{"compound": "VS2N3Cl2", "space_group": "P-1", "method": "HSE06+D3", "volume of the conventional unit cell [Å³]": 310.0, "number of formula units Z": 2, "volume per atom [Å³]": 19.37}
{"compound": "Ti24Nb25Ge23", "space_group": "Pm, monoclinic", "method": "DFT (r2SCAN)", "unit cell volume (72 atoms) [Å³]": 1220}